Simulation summary

According to r2SCAN with the gap of HSE06, with independent particles, BaCuScS3 (Cmcm) has a maximum refractive index over all polarization directions at a wavelength of 1310 nm of 2.64.

According to r²SCAN, tellurium diiodide (TeI2) (P4_2/mnm) has a density ρ of 4.00 g/cm³ and a cohesive energy Ec of 1.60 eV/atom.